Simulation summary

According to r²SCAN, Co5Si in Cmmm (remark: doubtful) has a unit cell volume of 130.7 Å³, a number of atoms in the cell of 12 and a volume per atom of 10.89 Å³.

According to PET-OMat-S (machine-learned potential), CdHgSeTe in P3m1 has a unit cell volume of 134.2 Å³ and a number of atoms in the cell of 4.